First-principles data

Compound & Space group & Theory & Result \\
\hline
Ca$_2$MnInO$_5$ & No. 4 & r²SCAN+U & In quadrupolar coupling constant C$_Q$ (absolute value) 108 MHz; frequency of the uppermost In NQR line 17.4 MHz \\
VMoRhIr & Pmmm & r2SCAN & Mo quadrupolar coupling constant C$_Q$ (absolute value) 0.646 MHz; electric field gradient V$_{zz}$ at Rh 3.44 ×10²¹ V/m²; EFG asymmetry (Rh) 0.17 \\
Tl$_3$MnAl$_2$Te$_6$ & No. 12 & r²SCAN+rVV10 & Al quadrupolar coupling constant C$_Q$ (absolute value) 0.806 MHz; frequency of the uppermost Al NQR line 0.236 MHz \\
CaLaAgSi$_3$ & No. 69 & r2SCAN & La quadrupolar coupling constant C$_Q$ (absolute value) 7.53 MHz; frequency of the uppermost La NQR line 1.59 MHz; electric field gradient V$_{zz}$ at Ag 8.59 ×10²¹ V/m²; EFG asymmetry (Ag) 0.44 \\
Hf$_2$Nb$_2$Au & No. 139 & r2SCAN & Nb quadrupolar coupling constant C$_Q$ (absolute value) 49.9 MHz; frequency of the uppermost Nb NQR line 8.31 MHz \\
La$_4$MnZn & No. 12 & r2SCAN & Zn quadrupolar coupling constant C$_Q$ (absolute value) 5.40 MHz; frequency of the uppermost Zn NQR line 1.58 MHz \\
LuPdGa & No. 62 & r2SCAN & Pd quadrupolar coupling constant C$_Q$ (absolute value) 176 MHz; frequency of the uppermost Pd NQR line 51.6 MHz; electric field gradient V$_{zz}$ at Ga 8.35 ×10²¹ V/m²; EFG asymmetry (Ga) 0.11; Ga quadrupolar coupling constant C$_Q$ (absolute value) 34.5 MHz; frequency of the uppermost Ga NQR line 17.3 MHz \\
LaAl$_3$Si$_2$ & No. 191 & r2SCAN & Al quadrupolar coupling constant C$_Q$ (absolute value) 0.517 MHz; frequency of the uppermost Al NQR line 0.146 MHz; electric field gradient V$_{zz}$ at Si 0.77 ×10²¹ V/m²; EFG asymmetry (Si) 0.00 \\